Calculated properties

## C11b NbSi2 (space group I4/mmm)
PBEsol results
unit cell volume: 86.82 Å³
number of formula units Z: 2

## monoclinic In₃GaSeS₃ (space group #6)
PET-OMat-S (machine-learned potential) results
unit cell volume: 218.1 Å³
number of atoms in the cell: 8
volume per atom: 27.26 Å³

## monoclinic Ta₂Mn₄FeIr (space group #6)
PBEsol results
remark: not the ground state
unit cell volume: 103.5 Å³
number of atoms in the cell: 8

## trigonal MgNiTeO₆ (space group #163)
r2SCAN+U results
unit cell volume: 189.5 Å³
number of atoms in the cell: 18
volume per atom: 10.53 Å³

## RuPtCuAl6 (space group P4mm)
MACE-MPA-0 (machine-learned potential) results
unit cell volume: 153.1 Å³
number of formula units Z: 1

## VNi2B4 (space group Immm)
r2SCAN results
unit cell volume: 110.2 Å³
number of formula units Z: 2

## orthorhombic K₂ZnSn (space group #63)
r2SCAN+rVV10 results
unit cell volume (Z = 4): 553.1 Å³
volume per atom: 34.57 Å³

## MoCu3Te4 (space group P-43m)
MACE-MPA-0 (machine-learned potential) results
unit cell volume (Z = 1): 210.2 Å³